DFT results

According to r²SCAN, NaSc(SO4)2 [C2/m] has a unit cell volume of 313.9 Å³ and a number of formula units Z of 2.
According to PBEsol, IrPb2 [Fm-3m] has a conventional cell volume of 284.5 Å³, a number of atoms in the cell of 12 and a volume per atom of 23.71 Å³.
According to r²SCAN+D4, Sb2SeTe2 [R3m] has a volume of the conventional unit cell (hexagonal axes, 15 atoms) of 462.9 Å³.
According to r²SCAN, NaCdInBr4 [Pnma] has a cell volume V of 845.3 Å³, a number of formula units Z of 4 and a volume per atom of 30.19 Å³.